First-principles data

Crystal	Space group	Functional	Result	measured
Ba2InAlSe5	Cmc21	r2SCAN+rVV10 shifted to the HSE06 gap	refractive index for 589 nm light polarised parallel to the a-axis 2.74; b-axis refractive index at 589 nm 2.66; n_c(589 nm) 2.71	-
zinc silicate-V	Imma	r2SCAN shifted to the HSE06 gap	refractive index for 589 nm light polarised parallel to the a-axis 1.85; b-axis refractive index at 589 nm 1.85; n_c(589 nm) 1.84	refractive index = 1.77 (beta (modified spinel), at 589 nm, greatest principal value), refractive index = 1.75 (beta (modified spinel), at 589 nm, least principal value)
BaYCuSeS2	Cmcm	r2SCAN shifted to the HSE06 gap	refractive index for 589 nm light polarised parallel to the a-axis 2.62; b-axis refractive index at 589 nm 2.53; n_c(589 nm) 2.61	-
C12H14Cl2N2	Pnnm	r2SCAN+rVV10 shifted to the HSE06 gap	refractive index for 589 nm light polarised parallel to the a-axis 1.99; b-axis refractive index at 589 nm 1.76; n_c(589 nm) 2.00	-
C15H14Cl2CuN6O2	P-1	r2SCAN+rVV10 shifted to the HSE06 gap	refractive index at 589 nm at 37° to the c axis 1.64; index of refraction at 13° to the b-axis for a wavelength of 589 nm 1.86; refractive index at 589 nm at 53° to the c axis 1.87	-
Eu2SeAt2	R-3m	r2SCAN+rVV10 shifted to the HSE06 gap	index of refraction at 589 nm for light polarized perpendicular to the c-axis 2.44; n_c(589 nm) 2.58	-
rubidium hydrosulfide	P21/m	r2SCAN+rVV10 shifted to the HSE06 gap	RI at 589 nm (vibration direction 24° from a) 1.72; refractive index at 589 nm at 12° to the c axis 1.72; b-axis refractive index at 589 nm 1.73	-
K2Sc2ZrS6	C2/m	r2SCAN+rVV10 shifted to the HSE06 gap	n(589 nm, E ⊥ ab) 2.30; refractive index for 589 nm light polarised parallel to the a-axis 2.62; b-axis refractive index at 589 nm 2.62	-
KTlSc2S4	P-6m2	r2SCAN shifted to the HSE06 gap	index of refraction at 589 nm for light polarized perpendicular to the c-axis 2.66; n_c(589 nm) 2.64	-
KMgMoCl6	P-31c	r2SCAN+U+rVV10 shifted to the HSE06 gap	index of refraction at 589 nm for light polarized perpendicular to the c-axis 1.80; n_c(589 nm) 1.77	-
Cs3TlO2	Pmmn	r2SCAN+rVV10 shifted to the HSE06 gap	refractive index for 589 nm light polarised parallel to the a-axis 1.49; b-axis refractive index at 589 nm 2.24; n_c(589 nm) 2.18	-
Pb2CoNpO8	Cmmm	r2SCAN shifted to the HSE06 gap	refractive index for 589 nm light polarised parallel to the a-axis 3.20; b-axis refractive index at 589 nm 2.77; n_c(589 nm) 2.74	-